CoRhNi2Cu2 (space group Pmm2, No. 25); PBE (remark: another spin order may be lower); total magnetic moment: 3.54 μB per formula unit
Nd2Rh4In3 (space group Cmce, No. 64); r²SCAN (remark: 4f moments left out); total spin moment: 0.00 μB per formula unit
Nd4Ti3SnO14 (space group R-3m); r²SCAN (remark: 4f moments left out); total spin moment per formula unit: 0.00 μB
YMoO3 (space group Pnma, No. 62); HSE06 (remark: not the ground state); total magnetic moment per formula unit: 3.0 μB
BaRe(PO4)2 (space group C2/m, No. 12); r²SCAN; magnetic moment: 0.00 μB/formula unit
HfVO4 (space group P-421m); WC (remark: another spin order may be lower); total spin moment: 1.00 μB/formula unit
infinite-layer NdNiO2; r²SCAN (remark: 4f moments left out); net magnetic moment per f.u.: 0.00 μB
η2-CuAl (space group C2/m); r²SCAN; net magnetic moment per f.u.: 0.00 μB
CdIn2SnN4 (space group Pmn21, No. 31); r2SCAN+rVV10; net magnetic moment: 0.00 μB/formula unit
Fe2Pt (space group Cmmm, No. 65); PBEsol+SOC; total spin moment: 5.62 μB per formula unit
Y2FeAl6 (space group Fm-3m); WC (remark: doubtful; another spin order may be lower); magnetic moment: 0.81 μB/formula unit
Ag8CrO6 (space group P63cm, No. 185); PBE+U (remark: another spin order may be lower); magnetic moment per formula unit: 1.44 μB
ThTeO5 (space group Immm, No. 71); r²SCAN; magnetic moment per formula unit: 0.00 μB
Mn3CuPo4 (space group P-42m, No. 111); r²SCAN (remark: the magnetic order is undecided); total magnetic moment: 4.01 μB per formula unit
ErPSe4 (space group I41/amd, No. 141); HISS (remark: another spin order may be lower); net magnetic moment: 3.0 μB per formula unit
Co2Pt2Cu3 (space group C2/m, No. 12); HSE06 (remark: another spin order may be lower); total magnetic moment per formula unit: 4.98 μB
Gd2SnO4 (space group P21/m, No. 11); r2SCAN+rVV10; magnetic moment: 0.00 μB/formula unit
CsRbBr (space group P3m1, No. 156); r2SCAN+rVV10; magnetic moment: 0.00 μB per formula unit
Ba2HfO4 (space group I4/mmm, No. 139); r2SCAN+rVV10; total spin moment: 0.00 μB/formula unit
Li3CoC4 (space group Immm); PBEsol+SOC; total magnetic moment: 0.22 μB per formula unit
BaCdPF (space group P4/nmm, No. 129); HSE06; net moment per formula unit: 0.00 μB
Lu2Po2Te (space group R-3m); HSE06+D3; total magnetic moment: 0.00 μB/formula unit
Ca2TiMnO6 (space group P4/mmm, No. 123); LDA+U (remark: another spin order may be lower); total spin moment per formula unit: 3.0 μB
Rb2Fe4Zn2O7 (space group P42/mnm, No. 136); r²SCAN; total spin moment: 0.00 μB per formula unit